First-principles data

- tetragonal Ti₆CuGa [P4/mmm, #123]: r²SCAN unit cell volume (16 atoms) 256.6 Å³, volume per atom 16.04 Å³
- trigonal In₂Al₄P₃Sb₃ [P3m1, #156]: PBEsol unit cell volume (12 atoms) 315.2 Å³
- trigonal W₂Si [P3̄1m, #162]: PBEsol unit cell volume 157.3 Å³, number of formula units Z 3
- CsAgCl3 [I4/mmm]: HSEsol unit cell volume (20 atoms) 556.0 Å³, volume per atom 27.80 Å³
- tetragonal Mg₂BeN₂ [I4/mmm, #139]: r²SCAN unit cell volume 141.0 Å³, number of formula units Z 2
- Ag2AlGaSe4 [Aem2]: PBE unit cell volume 825.0 Å³, number of formula units Z 4, volume per atom 25.78 Å³
- hexagonal Mg₄Pt₂GaSi [P6̄m2, #187]: r²SCAN+rVV10+SOC unit cell volume (8 atoms) 136.6 Å³, volume per atom 17.08 Å³
- orthorhombic CoNi₂IrAl₄ [Pmmm, #47]: r²SCAN+rVV10 unit cell volume 96.31 Å³, number of atoms in the cell 8, volume per atom 12.04 Å³
- hexagonal ScFeRu₂B₂ [P6̄m2, #187]: r²SCAN unit cell volume (6 atoms) 75.60 Å³
- CrB-type VB: SevenNet-0 (machine-learned potential) unit cell volume (Z = 4) 72.81 Å³
- NaH2OCl [Cmcm]: SevenNet-0 (machine-learned potential) unit cell volume (Z = 8) 578.5 Å³, volume per atom 14.46 Å³
- hexagonal MnMoO₄ [P6₃mc, #186]: r²SCAN+U unit cell volume 329.9 Å³, number of formula units Z 2
- tetragonal Pd₅Al₃ [I4/mmm, #139]: r²SCAN unit cell volume 229.4 Å³, number of atoms in the cell 16
- tetragonal CoZr₄N₅ [I4/m, #87]: PET-OMat-S (machine-learned potential) (remark: not the ground state) unit cell volume 234.8 Å³, number of formula units Z 2
- cubic Sn₃N₄ [I4̄3d, #220]: rev-vdW-DF2 unit cell volume 432.0 Å³, number of atoms in the cell 28, volume per atom 15.43 Å³
- tetragonal SrTh₄N₅ [P4/nmm, #129]: r²SCAN+rVV10 unit cell volume (Z = 2) 349.2 Å³, volume per atom 17.46 Å³
- cubic LiAg₆In [Fm3̄m, #225]: PBEsol unit cell volume (32 atoms) 541.8 Å³, volume per atom 16.93 Å³
- monoclinic CsKI₂O₆ [Pm, #6]: HSE06 unit cell volume 195.4 Å³, number of formula units Z 1, volume per atom 19.54 Å³
- monoclinic La₂YNi₃Sn₃ [C2/m, #12]: r²SCAN unit cell volume 810.0 Å³, number of atoms in the cell 36
- Ti2MoB4C [P-6m2]: r²SCAN unit cell volume (32 atoms) 285.8 Å³
- orthorhombic NbCoPd [Cmcm, #63]: r²SCAN unit cell volume 173.0 Å³, number of atoms in the cell 12
- trigonal HfTiGe₂C₄ [P3m1, #156]: PBEsol unit cell volume 105.2 Å³, number of formula units Z 1
- Nb2WSi3C6 [P3m1]: PBEsol unit cell volume 142.6 Å³, number of atoms in the cell 12, volume per atom 11.88 Å³
- cubic Ca₈Rh [Fm3̄m, #225]: PBEsol unit cell volume 1335 Å³, number of atoms in the cell 36, volume per atom 37.08 Å³
- Cd4MgSTe4 [Cm]: PBEsol unit cell volume 636.3 Å³, number of atoms in the cell 20
- tetragonal RbLiMnI₄ [I4̄, #82]: r²SCAN+U+rVV10 unit cell volume 574.3 Å³, number of atoms in the cell 14, volume per atom 41.02 Å³
- Sc2LiAgSe4 [Ima2]: PBEsol unit cell volume (32 atoms) 662.3 Å³
- trigonal ordered Ba₀.₅Sr₀.₅PdZn [P3̄m1, #164]: LDA unit cell volume 140.0 Å³, number of atoms in the cell 6, volume per atom 23.33 Å³
- tetragonal SrLaSn₆ [P4/mmm, #123]: r²SCAN unit cell volume 223.8 Å³, number of formula units Z 1
- trigonal WSi₂C₃ [P3m1, #156]: PBEsol unit cell volume 133.9 Å³, number of formula units Z 2
- tetragonal TiPdPtAu [I4̄m2, #119]: r²SCAN unit cell volume 123.9 Å³, number of atoms in the cell 8
- tetragonal Ta₂CoNi₅Al₄ [I4/mmm, #139]: MACE-MPA-0 (machine-learned potential) unit cell volume (Z = 2) 304.4 Å³, volume per atom 12.69 Å³